- Li2PtAl [F-43m]: DFT-r2SCAN volume of the conventional unit cell 217.5 Å³, number of atoms in the cell 16
- BGaNP [P3m1, No. 156]: WC volume of the conventional unit cell 47.61 Å³, number of formula units Z 1, volume per atom 11.90 Å³